Simulation summary

Task: estimate the r2SCAN result for SnMo₄GeC₂ (P6̄m2, No. 187).
Answer: absorption cross section per particle volume (C_abs/V) for a small sphere immersed in water, 400 to 700 nm 15 μm²/μm³ and absorption cross section per particle volume (C_abs/V) for a small sphere immersed in water, 700 to 1350 nm 4.4 μm²/μm³

Q: What does r2SCAN give for SrAg2Al2 (P4/nmm)?
A: The width of the energy range where the principal components of Re ε differ in sign is 0.00 eV and the average interband ε₂ between 800 and 2500 nm is 32.

Task: estimate the r2SCAN result for ZrNb3V8B8C4 (Cmmm).
Answer: volume 10 Å³ per atom

Task: estimate the r2SCAN result for Cu7Ag (Fmmm).
Answer: ⟨q_Bader⟩(Cu) 0.03 e and ⟨q_Bader⟩(Ag) -0.18 e

Q: What does r2SCAN+D3(BJ) give for C₇H₁₀O₅ (P2₁, No. 4) (at 1.5 GPa)?
A: The d_max from O to its first coordination shell is 1.473 Å and the relative volume variation is -8.277 %.

Task: estimate the r2SCAN+U result for GaInMnF₆ (P312, No. 149).
Answer: vib. free energy (50 K) 44 meV/atom, vib. free energy (100 K) 40 meV/atom, vib. free energy (200 K) 22 meV/atom, vib. free energy (298 K) -4 meV/atom, vib. free energy (600 K) -126 meV/atom and vib. free energy (1000 K) -346 meV/atom

Q: What does r2SCAN give for sederholmite (nickel selenide)?
A: The ⟨q_Bader⟩(Ni) is 0.63 e and the ⟨q_Bader⟩(Se) is -0.63 e.

Q: What does r2SCAN give for Ga₂Ti (Cmmm, No. 65)?
A: The absorption cross section per particle volume (C_abs/V) for a small sphere immersed in water, 400 to 700 nm is 12 μm²/μm³ and the absorption cross section per particle volume (C_abs/V) for a small sphere immersed in water, 700 to 1350 nm is 4.9 μm²/μm³.

Task: estimate the r2SCAN result for potassium trimolybdate (K₂Mo₃O₁₀) (C2/c, No. 15).
Answer: energy separation between the two highest valence bands 0.04 eV

Task: estimate the RPA+ on HSE06's orbitals result for Niᵢ diffusion in α-quartz germanium dioxide (+1 charge state, unpaired electrons: 1) (remark: this method missed its lab check).
Answer: activation energy for migration along [0 0 1] 0.24 eV

Q: What does r2SCAN+rVV10 give for Al₁₂CaSi₄O₂₇ (P3̄, No. 147)?
A: The bulk modulus B0 is 228 GPa.

Task: estimate the HSE06 with r2SCAN's spin-orbit shift result for a MoSeTe/MoTe₂ heterobilayer.
Answer: computed band gap of the bottom layer 1.37 eV and computed band gap of the top layer 1.59 eV

Task: estimate the r2SCAN with spin–orbit coupling result for p-type transport in MgCa₂Li₄Si₂N₆ (C2/m, No. 12).
Answer: thermoelectric power at 300 K and a carrier density of 1e+18 cm⁻³ 682 uV/K, thermoelectric power at 300 K and a carrier density of 1e+19 cm⁻³ 484 uV/K, thermoelectric power at 300 K and a carrier density of 1e+20 cm⁻³ 292 uV/K and thermoelectric power at 300 K and a carrier density of 1e+21 cm⁻³ 126 uV/K

Q: What does r2SCAN give for In₂Pt₉La (R3̄m, No. 166)?
A: The magnitude of CQ(In) is 42.1 MHz and the highest nuclear quadrupole resonance frequency of indium is 7.01 MHz.

Task: estimate the r2SCAN result for Ta_Ti (site 1 of 2) in Ti₃GeO₈ (P4̄m2, No. 115) (1 in 12) (remark: doubtful: the moment doesn't fit the electron count, so bands are partly filled on this k-mesh).
Answer: net magnetic moment of the simulation cell (spin only) 0.555 μB and largest single-site spin moment (m_max) 0.070 μB

Q: What does r2SCAN give for GaBaF₅ (P2₁, No. 4)?
A: The Psp is 39.2 μC cm⁻², the upper limit of the energy barrier to polarisation reversal is 146 meV/atom, the upper bound on the polar well depth is 6.6 meV/atom, the upper limit of the intrinsic coercive field is 174 MV/cm and the nonpolar reference energy per atom above the polar state is 6.6 meV/atom.

Task: estimate the PBE result for rock-salt CaO (Fm-3m).
Answer: formation enthalpy -3.0 eV atom⁻¹
Experimentally, CaO (Fm-3m) has a formation enthalpy of -635.5 kJ/mol, or -3.293 eV/atom (cubic, 293 K).

Q: What does r2SCAN give for BeZnSrN₂ (Fmmm, No. 69)?
A: The formation enthalpy is -0.7 eV atom⁻¹.

Q: What does r2SCAN+rVV10 give for MgAgRbSe₂ (Cmme, No. 67)?
A: The principal EFG component Vzz at the Mg site is 0.95 ×10²¹ V/m², the EFG asymmetry parameter η at the Mg site is 0.12, the magnitude of CQ(Mg) is 4.58 MHz, the highest nuclear quadrupole resonance frequency of magnesium is 1.37 MHz, the principal EFG component Vzz at the Se site is 9.64 ×10²¹ V/m² and the EFG asymmetry parameter η at the Se site is 0.64.

Task: estimate the r2SCAN+rVV10 result for PuScBr₅ (P2₁/m, No. 11).
Answer: site-resolved magnetic moment (Sc) 0.27 μB and site-resolved magnetic moment (Pu) 5.21 μB

Q: What does LAK give for Cu₆GeO₈ (Fm3̄m, No. 225) (at 6 GPa)?
A: The density of states N(E) averaged over approximately EF ± 0.4 eV is 0.417 states/eV per atom.

Task: estimate the r2SCAN result for the Cu₄BaS₃ (010) surface (Cmcm, No. 63) (Ba-terminated, with 2 S beneath).
Answer: surface relaxation Δz of the outer Ba atoms (relative to the slab center, outward positive) -0.99 Å

Q: What does r2SCAN+D3 give for germanium-antimony-tellurium glass (15 at.% Ge, 19 at.% Sb and 66 at.% Te) (remark: a learned potential made the glass)?
A: The ΔE_form is 0.020 eV atom⁻¹.

Task: estimate the r2SCAN result for V_Ru (q = 0) in ZnRu₃Ta₂ (P4/mmm, No. 123) (site 1c at 0.5 0.5 0, Ru-rich).
Answer: unrelaxed formation energy E_f 2.06 eV and total magnetic moment change ΔM 0.0 μB

Task: estimate the r2SCAN result for SnCsBO₃ (P2₁3, No. 198).
Answer: magnitude of CQ(O) 3.60 MHz and highest nuclear quadrupole resonance frequency of oxygen 1.05 MHz

Task: estimate the r2SCAN result for Ni₉HfY₂ (R3̄m, No. 166).
Answer: plasma frequency 2.67 eV, rms Fermi velocity ⟨v_F²⟩^(1/2) 2.10 ×10⁵ m/s, ρ·λ 17.9 ×10⁻¹⁶ Ω m², lowest plasma frequency ωp 2.59 eV, largest principal value of ωp 2.71 eV and resistivity scaling figure of merit ρλ for the best axis 17.7 ×10⁻¹⁶ Ω m²

Q: What does r2SCAN give for the Al₁₂Sr (111) surface (I4/mmm, No. 139)?
A: The surface energy σ is 0.9 J/m^2.

Task: estimate the r2SCAN result for CeCaLi₂S₄ (P2/m, No. 10).
Answer: E_above_hull 32 meV/atom, crystal binding energy relative to isolated atoms 4.55 eV atom⁻¹ and density 3.18 g/cm3

Q: What does r2SCAN give for Sc2ZrN3 (Immm) (-0.5% uniaxial strain along [010])?
A: The density of states N(E) averaged over approximately EF ± 0.2 eV is 0.186 states/eV per atom, the strain-induced change in total energy is 0.388 meV/atom and the uniaxial stress (tension positive) is -2.224 GPa.

Q: What does WC give for AgNa₃F₃Br (Pm3̄m, No. 221) (remark: doubtful)?
A: The hole effective mass (harmonic mean over directions) is 1.468 m_e.

Q: What does r2SCAN give for CaMoB4 (P6/mmm)?
A: The avg. Bader vol. (Ca) is 11.7 Å³, the avg. Bader vol. (Mo) is 11.8 Å³ and the avg. Bader vol. (B) is 9.2 Å³.

Q: What does r2SCAN with spin–orbit coupling give for aragonite-type lead carbonate?
A: The valence-band spin splitting Δv is 0.00 meV, the valence-band spin-splitting coefficient α is 0.00 eV Å, the conduction-electron spin splitting is 0.00 meV and the spin-splitting coefficient α for conduction electrons is 0.00 eV Å.